Computed values

* Cu2AlBSe4 [I-4], missing Al atom: r2SCAN with HSE06 band edges (remark: further charges may be stable) unpaired electrons (charge -1) 2, unpaired electrons (charge -2) 1, unpaired electrons (charge -3) 0.00
* yavapaiite-type BaGe(PO4)2, missing Ba atom: r2SCAN with HSE06 band edges transition level above valence band (-1/-2) 1.87 eV, transition level below conduction band (-1/-2) 4.67 eV
* Ba2Np3S8 [C2/m]: r2SCAN+rVV10 shifted to the HSE06 gap refractive index at long wavelengths 2.31, electronic permittivity 5.32, refractive index at 589 nm 2.58, birefringence at long wavelengths 0.214, birefringence at 589 nm 0.417, onset of direct absorption at 1 per μm 2.28 eV
* KCdInCl4 [P2_1/m]: r2SCAN+rVV10 electrons per atom (filled shells, In 5p) 0.7, electrons per atom (filled shells, Cl 3p) 5.6, band centre from the valence band top (filled shells, Cl 3p) -2.23 eV
* laurionite-type strontium hydroxide iodide: r2SCAN mean Bader charge (Sr) 1.62 e, mean Bader charge (O) -1.36 e, mean Bader charge (H) 0.54 e, mean Bader charge (I) -0.80 e
* AlB2-type vanadium diboride [P6/mmm], (0001) biaxial strain, ε = -0.8%: PET-OMat-S (machine-learned potential) energy relative to the unstrained cell 2.267 meV/atom, mean in-plane stress, positive in tension -5.831 GPa
* CaPt5Si2 [Immm]: r2SCAN (remark: metallic, and in good metals electrons carry most of the heat) bulk over shear modulus 2.38, longitudinal sound speed 4.52 km/s, transverse sound speed 2.34 km/s, mean sound speed 2.62 km/s, Debye temperature 306 K, minimum lattice thermal conductivity 0.79 W/(m K)
* V4Mn3Ni [Pmmm]: r2SCAN formation energy -0.2 eV/atom
* Mg6Ir7Al16 [Fm-3m]: r2SCAN states at the Fermi level 0.40 per eV per atom
* Y5In [P4/mmm]: r2SCAN net magnetic moment 0.0 μB/atom
* a-HfO2–crystalline NbTi interface: r2SCAN with HSE06 band edges (remark: a learned potential made the glass; doubtful) hole barrier 4.291 eV
* CsNaAgF6 [C2]: HSE06 calculated least direct gap 2.24 eV